Simulation summary

At the r2SCAN+U level, Co7MnAu8O16 [C2/m] shows a cell volume of 714.2 Å³ and a number of formula units Z of 2.